First-principles data

Compound, Symmetry, Theory, Remark, Bulk over shear modulus, Longitudinal sound speed [km/s], Transverse sound speed [km/s], Mean sound speed [km/s], Debye temperature [K], Minimum lattice thermal conductivity [W/(m K)]
K₄InCl₅, C2/m, r2SCAN+rVV10, -, 2.29, 3.74, 1.97, 2.20, 209, 0.44
Ag₂NiFeF₇, Imma, r2SCAN+U, -, 2.88, 4.84, 2.36, 2.65, 334, 0.95
Sc₂MnCuGa₄, Amm2, r2SCAN, "metallic, and in good metals electrons carry most of the heat", 1.67, 5.27, 3.04, 3.37, 396, 0.98
Zr₃Ni₄Bi₂Sb₂, I4̄2m, r2SCAN, -, 1.74, 4.78, 2.72, 3.03, 328, 0.75
YMg4Ag, P-62m, r2SCAN, "metallic, and in good metals electrons carry most of the heat", 2.80, 4.53, 2.23, 2.50, 262, 0.62
C₂₆H₃₈N₆S₂, P1̄, r2SCAN+rVV10, -, 2.27, 3.83, 2.02, 2.26, 327, 1.0
KNi₂In₉, P6/mmm, r2SCAN, "metallic, and in good metals electrons carry most of the heat", 2.06, 3.49, 1.90, 2.12, 219, 0.49
Sc4Rh2CuZn, R-3m, r2SCAN, "metallic, and in good metals electrons carry most of the heat", 2.83, 5.23, 2.56, 2.88, 333, 0.87